Calculated properties

Formula & Space group & Case & Theory & δ(Os) relative to the ¹⁸⁹Ir source [mm/s] \\
\hline
tetragonal OsRb3H7 & P4_2/mnm & 189Os Mössbauer spectrum & DFT (r2SCAN) & 0.06 \\
AcNiOsO6 & P312 & 189Os Mössbauer spectrum & DFT (r2SCAN) & -1.69 \\